First-principles data

Compound & Space group & Functional & Remark & Result \\
\hline
Co$_2$Ag$_2$Rh$_3$ & #8 & HSEsol & doubtful: the cell isn't fully relaxed & unit cell volume 196.9 Å³; number of atoms in the cell 14 \\
GaBiTeSe & Cm & MACE-MPA-0 (machine-learned potential) & - & unit cell volume 715.4 Å³; number of atoms in the cell 24 \\
In4AlAs3Sb2 & Cm & GGA-PBEsol & - & unit cell volume 587.2 Å³; number of formula units Z 2; volume per atom 29.36 Å³ \\
GdFe2Si2 & I4/mmm & GGA-PBEsol & - & unit cell volume (Z = 2) 146.3 Å³ \\
LiHTe & Pmc21 & PET-OMAD-S+D3(BJ) (machine-learned potential) & - & unit cell volume 240.4 Å³; number of formula units Z 4 \\
Cs$_3$RbCl$_4$ & #221 & CHGNet 0.3.0 (machine-learned potential) & - & unit cell volume 343.0 Å³; number of formula units Z 1 \\
NiAg$_3$ & #194 & EAM (force field) & - & unit cell volume 127.3 Å³; number of atoms in the cell 8; volume per atom 15.92 Å³ \\
Fe$_2$Pt & #164 & PET-OMat-S (machine-learned potential) & - & unit cell volume 40.55 Å³; number of formula units Z 1 \\
Y$_2$AuAg & #225 & PET-OMAD-S (machine-learned potential) & - & unit cell volume (Z = 4) 360.6 Å³ \\
InP & - & MACE-MPA-0+D3(BJ) (machine-learned potential) & - & unit cell volume 207.7 Å³; number of atoms in the cell 8 \\
Zr$_2$Al$_4$C$_5$ & #166 & vdW-DF-cx & - & unit cell volume (hexagonal axes) 395.3 Å³; number of atoms in the cell 33 \\
Mg2NiAg & P4/mmm & DFT-LDA & - & unit cell volume 59.95 Å³; number of formula units Z 1; volume per atom 14.99 Å³ \\
NaRhO$_2$ & #160 & revTPSS & - & unit cell volume (hexagonal axes) 134.1 Å³; number of atoms in the cell 12 \\
NdOs$_2$Al$_2$B & #123 & r²SCAN & - & unit cell volume (6 atoms) 99.39 Å³; volume per atom 16.57 Å³ \\
BaSrPd$_2$H$_4$ & #123 & r²SCAN & - & unit cell volume 115.9 Å³; number of atoms in the cell 8; volume per atom 14.49 Å³ \\
La$_3$CuGeSe$_7$ & #173 & r2SCAN+D4 & - & unit cell volume (Z = 2) 615.1 Å³ \\